Calculated properties

r²SCAN predicts that Ta₂Ti₂C₃ in C2/m has a G of 142 GPa and a modulus of elasticity of 355 GPa. r²SCAN predicts that MoWNb in Fmm2 has a G of 106 GPa, a modulus of elasticity of 280 GPa, a Poisson ratio (ν) of 0.32, a D_calc of 12.6 g/cm^3, a B of 252 GPa and a universal anisotropy of 0.28. r2SCAN+rVV10 gives Cu3ScTe3 in Imm2 a G of 28 GPa and a modulus of elasticity of 71 GPa. r²SCAN gives SnCuPtPd in I4̄m2 a G of 46.2 GPa, a modulus of elasticity of 128 GPa, a Poisson ratio (ν) of 0.38, a D_calc of 13 g/cm^3, a B of 177 GPa and a universal anisotropy of 0.71.